First-principles data

Q: What does PET-OMAD-S (machine-learned potential) give for GaSb₂P₃ [I4̄m2, no. 119]?
A: The unit cell volume is 295.2 Å³ and the number of formula units Z is 2.

Task: estimate the EAM (force field) result for Al₃Ni₂Co [P2₁/m, no. 11].
Answer: cell volume (Z = 2) 137.1 Å³ and volume per atom 11.42 Å³